First-principles data

Sn3NiPt2La3, (10-10)-cut slab, about 13 Å thick (on the ordered crystal's own axes) by HISS -> N(E) within ~0.2 eV of E_F 0.378 states/eV per atom
TaNb2Ti2Mo (Cmmm) by HSE -> min. optical phonon freq. at Γ (imag. as negative) -93.63 1/cm
orthorhombic Al6Ir2CoTi3 (Cmmm, no. 65), at 5 GPa by OFR2 -> calculated E_g 0.00 eV
tetragonal Pt2Rh5Fe (I4/mmm, no. 139) by r2SCAN + SOC -> orbital moment μ_L of Pt for spins parallel to the c axis -0.003 Bohr magnetons
AlTaO4(010) [Pbcn] deposited on SnO2(110) [P42/mnm] by r2SCAN+rVV10 -> interface separation energy 1.01 J m⁻², minimum atom–atom distance between film and substrate 1.95 angstrom, dipole potential step across the interface 0.816 eV
monoclinic FrClF4 (C2/c, no. 15) by r²SCAN -> average on-site IFC (Fr) 29 N/m, average on-site IFC (Cl) 360 N/m, average on-site IFC (F) 87 N/m
monoclinic AgPd8Fe2 (C2/m, no. 12) by r²SCAN -> ΔH_f -0.12 eV per atom
YPd3Si2 (C2/m) by r²SCAN -> Y 4d projected DOS at the Fermi level (states/eV per Y atom) 0.61, Pd 4d projected DOS at the Fermi level (states/eV per Pd atom) 0.28, Si 3p projected DOS at the Fermi level (states/eV per Si atom) 0.45
Ta3Nb2Pt (P4/mmm) by r²SCAN -> ΔH_f -0.24 eV per atom
trigonal AlB2N3 (P3m1, no. 156) by GGA-PBEsol -> min. optical phonon freq. at Γ (imag. as negative) 233.7 1/cm, lattice thermal conductivity at room temperature, averaged over x, y and z 117.8 W/(m K), basal-plane (⊥ c) lattice thermal conductivity at room temperature 134.1 W/(m K), lattice thermal conductivity κ_L along c at room temperature 85.25 W/(m K), average lattice thermal conductivity of the isotopically pure crystal at room temperature 126.1 W/(m K)
hexagonal Al2Ag3Sc (P63/mmc, no. 194) by r²SCAN -> average QTAIM charge of Sc 1.52 e, average QTAIM charge of Ag -1.03 e, average QTAIM charge of Al 0.79 e
MgHfN2 (I41/amd), (001) surface, ending in N over MgHf by r²SCAN -> change in distance of the outermost N atoms from the slab midplane on relaxation 0.02 angstrom